Calculated properties

When Ti3ZnN in P63/mmc is calculated with DFT (r2SCAN), the plasma frequency is 2.64 eV, the rms Fermi velocity is 3.53 ×10⁵ m/s, the resistivity times mean free path is 25.0 ×10⁻¹⁶ Ω m², the lowest plasma frequency is 2.19 eV, the highest plasma frequency is 3.37 eV and the resistivity times mean free path along best axis is 15.0 ×10⁻¹⁶ Ω m².